{"compound": "lanthanum copper oxyselenide", "space_group": "P4/nmm", "system": "free holes", "method": "HSE06 with spin–orbit coupling", "peak thermoelectric power factor per relaxation time at room temperature for a thermopower magnitude of 100 μV/K or more [×10¹⁰ W/(m K² s)]": 6.2}
{"compound": "Rb3MnF7", "space_group": "P4/mbm", "method": "r²SCAN+U", "magnetic polarization J [T]": 0.19}
{"compound": "α-iron disilicide", "system": "+2% uniaxial strain along [001]", "method": "r²SCAN", "average transverse strain [%]": -0.428}
{"compound": "Rh2VGe", "space_group": "I4/mmm", "method": "r²SCAN", "Rh magnetic moment [μ_B]": 0.04}